DFT results

When Na3TeF [Pm-3m, cubic] (+1.5% equibiaxial strain in (001)) is calculated with revTPSS, the mean atomic volume is 21.1 Å^3/atom.

We ran r2SCAN meta-GGA on Ba2Ir3PtSb4 [P-4m2, tetragonal] and found that its 5s-projected electron count per Sb site in the occupied bands is 1.7, its occupied Sb 5s band centre relative to EF is -10.00 eV, its 5p-projected electron count per Sb site in the occupied bands is 3.5 and its occupied Sb 5p band centre relative to EF is -3.82 eV.